According to DFT-r2SCAN, InPd2 (space group Pnma, No. 62) has a cell volume (Z = 4) of 199.2 Å³.
According to DFT-r2SCAN, ZrLiSe2 (space group Fd-3m, No. 227) has a cell volume of 1291 Å³, a number of formula units Z of 16 and a volume per atom of 20.17 Å³.
According to r2SCAN+rVV10, BN (space group P-6m2, No. 187) has a cell volume of 35.11 Å³, a number of atoms in the cell of 4 and a volume per atom of 8.777 Å³.
At the rev-vdW-DF2 level, ZrTeSeCl2 (space group Cm, No. 8) shows a cell volume of 537.9 Å³, a number of atoms in the cell of 20 and a volume per atom of 26.90 Å³.
At the DFT-r2SCAN level, Pb4RbCs3 (space group Pmn2_1, No. 31) shows a cell volume of 803.2 Å³, a number of formula units Z of 2 and a volume per atom of 50.20 Å³.
According to DFT (LDA), Re4S3Se3Te2 (space group Pm) has a cell volume of 232.4 Å³, a number of formula units Z of 1 and a volume per atom of 19.36 Å³.
According to MS2, In3AlPAs3 (space group P3m1) has a cell volume of 208.9 Å³, a number of atoms in the cell of 8 and a volume per atom of 26.12 Å³.
At the PET-OMat-S (machine-learned potential) level, Cu2KAs2 (space group I4/mmm, No. 139) shows a cell volume (10 atoms) of 192.3 Å³ and a volume per atom of 19.23 Å³.
At the HSEsol level, AgNbO3 (space group Pbcm) shows a cell volume of 474.0 Å³, a number of atoms in the cell of 40 and a volume per atom of 11.85 Å³.
At the DFT-r2SCAN level, Nb5Te4 (space group I4/m, No. 87) shows a cell volume of 398.5 Å³ and a number of formula units Z of 2.
According to DFT-r2SCAN, Na3PO4 (space group Pmn21) has a cell volume of 216.8 Å³ and a number of atoms in the cell of 16.
According to DFT-PBEsol, MgGe2O5 (space group Pbam, No. 55) has a cell volume (32 atoms) of 324.1 Å³.
At the DFT-HSE06 level, AlCo2La2Si (space group P4mm, No. 99) shows a cell volume (Z = 1) of 124.5 Å³.
According to DFT-PBE, Te2MoO9 (space group P-3m1) (remark: doubtful) has a cell volume of 166.1 Å³ and a number of formula units Z of 1.
At the r2SCAN+rVV10 level, Cu2NS4 (space group C2/m, No. 12) shows a cell volume of 1931 Å³ and a number of formula units Z of 16.
At the PET-OMat-S+D3(BJ) (machine-learned potential) level, ordered GaAs0.75P0.25 (space group Amm2, No. 38) shows a cell volume (16 atoms) of 375.5 Å³.